Simulation summary

## ilmenite-type zinc metatitanate (space group No. 148)
r²SCAN results
mean static relative permittivity ε_s: 23.5
average polar optical phonon (POP) energy: 78 meV
average phonon energy: 45 meV
observed: static permittivity = 20 (at 1 MHz)